DFT results

tetragonal TiNb$_{2}$Ga$_{4}$ in No. 139
functional: DFT-r2SCAN
remark: metallic, and in good metals electrons carry most of the heat
B/G: 1.73
speed of sound (longitudinal): 5.80 km s⁻¹
S-wave velocity V$_{S}$: 3.31 km s⁻¹
average speed of sound: 3.68 km s⁻¹
characteristic Debye temperature Θ: 429 K
minimum lattice thermal conductivity: 1.1 W/(m K)

SrCo4As12 in Im-3
functional: DFT-r2SCAN
remark: metallic, and in good metals electrons carry most of the heat
B/G: 1.47
speed of sound (longitudinal): 5.56 km s⁻¹
S-wave velocity V$_{S}$: 3.32 km s⁻¹
average speed of sound: 3.68 km s⁻¹
characteristic Debye temperature Θ: 426 K
minimum lattice thermal conductivity: 1.0 W/(m K)

monoclinic MgRuO$_{4}$ in No. 14
functional: DFT-r2SCAN
B/G: 1.91
speed of sound (longitudinal): 7.26 km s⁻¹
S-wave velocity V$_{S}$: 4.03 km s⁻¹
average speed of sound: 4.49 km s⁻¹
characteristic Debye temperature Θ: 607 K
minimum lattice thermal conductivity: 1.8 W/(m K)

Na2CuRhO4 in P2/m
functional: DFT-r2SCAN
B/G: 1.84
speed of sound (longitudinal): 6.37 km s⁻¹
S-wave velocity V$_{S}$: 3.58 km s⁻¹
average speed of sound: 3.98 km s⁻¹
characteristic Debye temperature Θ: 542 K
minimum lattice thermal conductivity: 1.6 W/(m K)

KLi6UO6 in R-3m
functional: r²SCAN+U
B/G: 2.08
speed of sound (longitudinal): 5.76 km s⁻¹
S-wave velocity V$_{S}$: 3.12 km s⁻¹
average speed of sound: 3.48 km s⁻¹
characteristic Debye temperature Θ: 466 K
minimum lattice thermal conductivity: 1.4 W/(m K)

Mg2NbIr3 in Cmmm
functional: DFT-r2SCAN
remark: metallic, and in good metals electrons carry most of the heat
B/G: 2.07
speed of sound (longitudinal): 4.87 km s⁻¹
S-wave velocity V$_{S}$: 2.64 km s⁻¹
average speed of sound: 2.94 km s⁻¹
characteristic Debye temperature Θ: 353 K
minimum lattice thermal conductivity: 0.92 W/(m K)

tetragonal Rb$_{3}$Cd$_{2}$Cl$_{2}$F$_{5}$ in No. 139
functional: DFT-r2SCAN
B/G: 2.12
speed of sound (longitudinal): 3.71 km s⁻¹
S-wave velocity V$_{S}$: 2.00 km s⁻¹
average speed of sound: 2.23 km s⁻¹
characteristic Debye temperature Θ: 241 K
minimum lattice thermal conductivity: 0.57 W/(m K)

TiVMo in P3m1
functional: DFT-r2SCAN
remark: metallic, and in good metals electrons carry most of the heat
B/G: 2.82
speed of sound (longitudinal): 5.93 km s⁻¹
S-wave velocity V$_{S}$: 2.91 km s⁻¹
average speed of sound: 3.27 km s⁻¹
characteristic Debye temperature Θ: 393 K
minimum lattice thermal conductivity: 1.1 W/(m K)

tetragonal MgPd$_{5}$As in No. 123
functional: DFT-r2SCAN
remark: metallic, and in good metals electrons carry most of the heat
B/G: 2.57
speed of sound (longitudinal): 4.88 km s⁻¹
S-wave velocity V$_{S}$: 2.47 km s⁻¹
average speed of sound: 2.77 km s⁻¹
characteristic Debye temperature Θ: 329 K
minimum lattice thermal conductivity: 0.87 W/(m K)

orthorhombic Zr$_{5}$Ga in No. 65
functional: DFT-r2SCAN
remark: metallic, and in good metals electrons carry most of the heat
B/G: 2.95
speed of sound (longitudinal): 4.60 km s⁻¹
S-wave velocity V$_{S}$: 2.22 km s⁻¹
average speed of sound: 2.50 km s⁻¹
characteristic Debye temperature Θ: 268 K
minimum lattice thermal conductivity: 0.65 W/(m K)

trigonal lithium calcium aluminum fluoride in No. 163
functional: DFT-r2SCAN
B/G: 1.91
speed of sound (longitudinal): 6.50 km s⁻¹
S-wave velocity V$_{S}$: 3.60 km s⁻¹
average speed of sound: 4.01 km s⁻¹
characteristic Debye temperature Θ: 529 K
minimum lattice thermal conductivity: 1.5 W/(m K)

trigonal YZnAlGe$_{2}$ in No. 156
functional: DFT-r2SCAN
remark: metallic, and in good metals electrons carry most of the heat
B/G: 1.68
speed of sound (longitudinal): 5.19 km s⁻¹
S-wave velocity V$_{S}$: 2.99 km s⁻¹
average speed of sound: 3.32 km s⁻¹
characteristic Debye temperature Θ: 361 K
minimum lattice thermal conductivity: 0.83 W/(m K)

monoclinic Cu$_{2}$Au$_{3}$Zn$_{4}$ in No. 12
functional: DFT-r2SCAN
remark: metallic, and in good metals electrons carry most of the heat
B/G: 4.98
speed of sound (longitudinal): 3.72 km s⁻¹
S-wave velocity V$_{S}$: 1.48 km s⁻¹
average speed of sound: 1.68 km s⁻¹
characteristic Debye temperature Θ: 204 K
minimum lattice thermal conductivity: 0.62 W/(m K)

tetragonal Zr$_{3}$Te in No. 82
functional: DFT-r2SCAN
remark: metallic, and in good metals electrons carry most of the heat
B/G: 2.62
speed of sound (longitudinal): 4.81 km s⁻¹
S-wave velocity V$_{S}$: 2.42 km s⁻¹
average speed of sound: 2.71 km s⁻¹
characteristic Debye temperature Θ: 284 K
minimum lattice thermal conductivity: 0.66 W/(m K)

tetragonal Zr$_{2}$Pt$_{2}$In in No. 127
functional: DFT-r2SCAN
remark: metallic, and in good metals electrons carry most of the heat
B/G: 2.60
speed of sound (longitudinal): 4.55 km s⁻¹
S-wave velocity V$_{S}$: 2.29 km s⁻¹
average speed of sound: 2.57 km s⁻¹
characteristic Debye temperature Θ: 284 K
minimum lattice thermal conductivity: 0.70 W/(m K)

monoclinic Ti$_{2}$Te$_{3}$ in No. 11
functional: r²SCAN+rVV10
remark: metallic, and in good metals electrons carry most of the heat
B/G: 1.56
speed of sound (longitudinal): 3.85 km s⁻¹
S-wave velocity V$_{S}$: 2.26 km s⁻¹
average speed of sound: 2.51 km s⁻¹
characteristic Debye temperature Θ: 254 K
minimum lattice thermal conductivity: 0.54 W/(m K)

triclinic C$_{14}$H$_{6}$K$_{2}$O$_{18}$Tb$_{2}$ in No. 2
functional: r²SCAN+rVV10
B/G: 2.29
speed of sound (longitudinal): 4.41 km s⁻¹
S-wave velocity V$_{S}$: 2.32 km s⁻¹
average speed of sound: 2.59 km s⁻¹
characteristic Debye temperature Θ: 342 K
minimum lattice thermal conductivity: 0.99 W/(m K)

monoclinic Na$_{3}$WN$_{3}$ in No. 9
functional: DFT-r2SCAN
B/G: 1.87
speed of sound (longitudinal): 4.64 km s⁻¹
S-wave velocity V$_{S}$: 2.59 km s⁻¹
average speed of sound: 2.88 km s⁻¹
characteristic Debye temperature Θ: 347 K
minimum lattice thermal conductivity: 0.89 W/(m K)

monoclinic Ca$_{2}$Rh$_{2}$In in No. 15
functional: DFT-r2SCAN
remark: metallic, and in good metals electrons carry most of the heat
B/G: 2.50
speed of sound (longitudinal): 4.25 km s⁻¹
S-wave velocity V$_{S}$: 2.17 km s⁻¹
average speed of sound: 2.43 km s⁻¹
characteristic Debye temperature Θ: 258 K
minimum lattice thermal conductivity: 0.61 W/(m K)

monoclinic lanthanum orthoantimonate in No. 14
functional: DFT-r2SCAN
B/G: 1.84
speed of sound (longitudinal): 4.86 km s⁻¹
S-wave velocity V$_{S}$: 2.73 km s⁻¹
average speed of sound: 3.03 km s⁻¹
characteristic Debye temperature Θ: 368 K
minimum lattice thermal conductivity: 0.95 W/(m K)

Mg3PtIn in Pmmn
functional: DFT-r2SCAN
remark: metallic, and in good metals electrons carry most of the heat
B/G: 2.45
speed of sound (longitudinal): 4.05 km s⁻¹
S-wave velocity V$_{S}$: 2.08 km s⁻¹
average speed of sound: 2.33 km s⁻¹
characteristic Debye temperature Θ: 254 K
minimum lattice thermal conductivity: 0.61 W/(m K)

orthorhombic nickel selenate in No. 63
functional: r²SCAN+U
B/G: 1.69
speed of sound (longitudinal): 5.59 km s⁻¹
S-wave velocity V$_{S}$: 3.22 km s⁻¹
average speed of sound: 3.57 km s⁻¹
characteristic Debye temperature Θ: 469 K
minimum lattice thermal conductivity: 1.3 W/(m K)

triclinic C$_{14}$H$_{28}$CoN$_{2}$O$_{16}$P$_{4}$ in No. 2
functional: r²SCAN+rVV10
B/G: 1.89
speed of sound (longitudinal): 4.10 km s⁻¹
S-wave velocity V$_{S}$: 2.29 km s⁻¹
average speed of sound: 2.54 km s⁻¹
characteristic Debye temperature Θ: 362 K
minimum lattice thermal conductivity: 1.1 W/(m K)

monoclinic lithium propionate in No. 14
functional: r²SCAN+rVV10
B/G: 1.86
speed of sound (longitudinal): 4.20 km s⁻¹
S-wave velocity V$_{S}$: 2.35 km s⁻¹
average speed of sound: 2.62 km s⁻¹
characteristic Debye temperature Θ: 377 K
minimum lattice thermal conductivity: 1.2 W/(m K)